Calculated properties

orthorhombic perovskite TbCoO₃; DFT-HSE06 (remark: 4f levels left out); calculated band gap E_g: 3.1 eV
La3SbP (Pnma); r2SCAN+rVV10; Sb 5p orbital occupancy per atom: 3.7; mean energy of the filled antimony 5p states measured from the Fermi level: -2.54 eV; P 3p orbital occupancy per atom: 3.6; mean energy of the filled phosphorus 3p states measured from the Fermi level: -2.86 eV
MnCo3Ga2 (P-3m1), neutral Co vacancy (next to 5 Ga and 3 Mn), 36-atom cell, from the pure elements; SOGGA (remark: doubtful: it includes the strain energy of another functional's geometry); formation energy: 1.3 eV
NaBaZr₂F₁₁ (I4₁/a); DFT-r2SCAN; calculated E_g^dir: 6.67 eV
CuRh2O4 (I41/amd); DFT-HSE06; largest principal hole effective mass: 3.2 m₀; density of states effective mass of holes: 4.7 m₀; hole effective density of states (Nv) at 300 K: 2.5e+20 per cm³
Hg₂SnSiAs₄ (I4̄), T = 600 K; r2SCAN+rVV10; lattice thermal conductivity κ_L in the a direction: 0.44 W m-1 K-1; lattice thermal conductivity along [010]: 0.44 W m-1 K-1; c-axis lattice thermal conductivity: 0.38 W m-1 K-1
Mg₂InNbO₆ (R3); DFT-r2SCAN (remark: signs depend on the cell's orientation); clamped-ion electro-optic coefficient r33: 1.46 pm/V; clamped-ion electro-optic coefficient r51: 0.31 pm/V; clamped-ion electro-optic coefficient r22: -0.31 pm/V; clamped-ion electro-optic coefficient r11: -0.20 pm/V; clamped-ion electro-optic coefficient r13: 0.30 pm/V; clamped-ion electro-optic coefficient r41: 0.00 pm/V
ScZr₂AlN (P4/mmm); DFT-r2SCAN; electric field gradient V_zz at N: 0.49 ×10²¹ V/m²; asymmetry parameter η of the N EFG tensor: 0.00; magnitude of the N quadrupole coupling constant: 0.242 MHz; highest zero-field quadrupole resonance frequency of the N nuclei: 0.181 MHz